Calculated properties

BaZn(SeO3)2 (P21/c); DFT (r2SCAN); Ba-site V_zz 5.93 ×10²¹ V/m²; η_Q(Ba) 0.65; magnitude of the Ba quadrupole coupling constant 33.8 MHz; highest ν_NQR(Ba) 18.1 MHz; Zn-site V_zz 3.58 ×10²¹ V/m²; η_Q(Zn) 0.51
ZrV2Ru3 (P4/mmm); DFT (r2SCAN); Zr-site V_zz -8.06 ×10²¹ V/m²; η_Q(Zr) 0.00; magnitude of the Zr quadrupole coupling constant 34.3 MHz; highest ν_NQR(Zr) 10.3 MHz; V-site V_zz 1.54 ×10²¹ V/m²; η_Q(V) 0.00
Sc2RuGe (P4/mmm); DFT (r2SCAN); Sc-site V_zz -0.34 ×10²¹ V/m²; η_Q(Sc) 0.00; magnitude of the Sc quadrupole coupling constant 1.80 MHz; highest ν_NQR(Sc) 0.385 MHz; Ru-site V_zz 6.33 ×10²¹ V/m²; η_Q(Ru) 0.00
Na2BaMg(PO4)2 (P-3m1); DFT (r2SCAN); Na-site V_zz -0.037 ×10²¹ V/m²; η_Q(Na) 0.00; magnitude of the Na quadrupole coupling constant 0.093 MHz; highest ν_NQR(Na) 0.046 MHz; Ba-site V_zz -13.0 ×10²¹ V/m²; η_Q(Ba) 0.00
CaLaMg4Pt2 (Amm2); DFT (r2SCAN); Ca-site V_zz 2.88 ×10²¹ V/m²; η_Q(Ca) 0.95; magnitude of the Ca quadrupole coupling constant 2.84 MHz; highest ν_NQR(Ca) 0.549 MHz; La-site V_zz 7.71 ×10²¹ V/m²; η_Q(La) 0.36
Rh5Sn (C2/m); DFT (r2SCAN); Sn-site V_zz -2.68 ×10²¹ V/m²; η_Q(Sn) 0.26
Hf2CP (P63/mmc); DFT (r2SCAN); P-site V_zz -0.23 ×10²¹ V/m²; η_Q(P) 0.00
VMoGaC (P63mc); DFT (r2SCAN); C-site V_zz -0.02 ×10²¹ V/m²
TlAuVCl6 (P1); r2SCAN+U+rVV10; Tl-site V_zz 10.8 ×10²¹ V/m²; η_Q(Tl) 0.60; V-site V_zz 3.73 ×10²¹ V/m²; η_Q(V) 0.27; magnitude of the V quadrupole coupling constant 4.69 MHz; highest ν_NQR(V) 0.997 MHz
AgZn2InS4 (I-42m); DFT (r2SCAN); In-site V_zz -5.31 ×10²¹ V/m²; η_Q(In) 0.00; magnitude of the In quadrupole coupling constant 99.1 MHz; highest ν_NQR(In) 16.5 MHz; S-site V_zz -5.49 ×10²¹ V/m²; η_Q(S) 0.78
Sr2CuF8 (P-1); DFT (r2SCAN); Sr-site V_zz -6.33 ×10²¹ V/m²; η_Q(Sr) 0.61; magnitude of the Sr quadrupole coupling constant 46.7 MHz; highest ν_NQR(Sr) 7.54 MHz; Cu-site V_zz -26.1 ×10²¹ V/m²; η_Q(Cu) 0.05
Ti12CuSn3 (Pmmm); DFT (r2SCAN); Cu-site V_zz 0.80 ×10²¹ V/m²; η_Q(Cu) 0.11; magnitude of the Cu quadrupole coupling constant 4.23 MHz; highest ν_NQR(Cu) 2.12 MHz
ThOs2Si2 (I4/mmm); DFT (r2SCAN); Th-site V_zz -36.9 ×10²¹ V/m²; η_Q(Th) 0.00; magnitude of the Th quadrupole coupling constant 2778 MHz; highest ν_NQR(Th) 833 MHz; Si-site V_zz 1.88 ×10²¹ V/m²; η_Q(Si) 0.00
Sc2PdZn5 (Cmcm); DFT (r2SCAN); Pd-site V_zz 12.5 ×10²¹ V/m²; η_Q(Pd) 0.57; magnitude of the Pd quadrupole coupling constant 199 MHz; highest ν_NQR(Pd) 56.6 MHz
Cs2Mg(H2P2O7)2·2H2O (P-1); DFT (r2SCAN); Cs-site V_zz -4.13 ×10²¹ V/m²; η_Q(Cs) 0.16; magnitude of the Cs quadrupole coupling constant 0.343 MHz; highest ν_NQR(Cs) 0.073 MHz; Mg-site V_zz -0.62 ×10²¹ V/m²; η_Q(Mg) 0.17
Hf2ZrSe6 (C2/m); r2SCAN+rVV10; Hf-site V_zz -5.09 ×10²¹ V/m²; η_Q(Hf) 0.05; magnitude of the Hf quadrupole coupling constant 415 MHz; highest ν_NQR(Hf) 88.9 MHz; Zr-site V_zz -2.04 ×10²¹ V/m²; η_Q(Zr) 0.05
Ba4Pt2CuZn (P-6m2); r2SCAN+rVV10; Cu-site V_zz 7.61 ×10²¹ V/m²; η_Q(Cu) 0.00; magnitude of the Cu quadrupole coupling constant 40.5 MHz; highest ν_NQR(Cu) 20.2 MHz; Zn-site V_zz 8.76 ×10²¹ V/m²; η_Q(Zn) 0.00
ZrRhAg2 (I4/mmm); DFT (r2SCAN); Zr-site V_zz 1.06 ×10²¹ V/m²; η_Q(Zr) 0.00; magnitude of the Zr quadrupole coupling constant 4.50 MHz; highest ν_NQR(Zr) 1.35 MHz; Rh-site V_zz -13.4 ×10²¹ V/m²; η_Q(Rh) 0.00
TmRhSn (P-62m); DFT (r2SCAN); Sn-site V_zz -9.35 ×10²¹ V/m²; η_Q(Sn) 0.87
BaCa2Si2 (P21/m); DFT (r2SCAN); Ba-site V_zz 6.27 ×10²¹ V/m²; η_Q(Ba) 0.07; magnitude of the Ba quadrupole coupling constant 35.8 MHz; highest ν_NQR(Ba) 17.9 MHz
cubic hafnium diphosphate (Pa-3); DFT (r2SCAN); Hf-site V_zz 0.80 ×10²¹ V/m²; η_Q(Hf) 0.00; magnitude of the Hf quadrupole coupling constant 65.1 MHz; highest ν_NQR(Hf) 14.0 MHz; P-site V_zz 5.47 ×10²¹ V/m²; η_Q(P) 0.00
Tl3La(BO3)4 (R32); DFT (r2SCAN); Tl-site V_zz -6.40 ×10²¹ V/m²; η_Q(Tl) 0.53; La-site V_zz -9.01 ×10²¹ V/m²; η_Q(La) 0.00; magnitude of the La quadrupole coupling constant 44.9 MHz; highest ν_NQR(La) 9.62 MHz
Rb3Ag2FeCl9 (P-3m1); r2SCAN+U+rVV10; Ag-site V_zz 0.18 ×10²¹ V/m²; η_Q(Ag) 0.00; Fe-site V_zz 0.30 ×10²¹ V/m²; η_Q(Fe) 0.00
Cd3Sc2Ge3O12 (Ia-3d); DFT (r2SCAN); Cd-site V_zz -6.20 ×10²¹ V/m²; η_Q(Cd) 0.09; Sc-site V_zz 0.59 ×10²¹ V/m²; η_Q(Sc) 0.00; magnitude of the Sc quadrupole coupling constant 3.14 MHz; highest ν_NQR(Sc) 0.673 MHz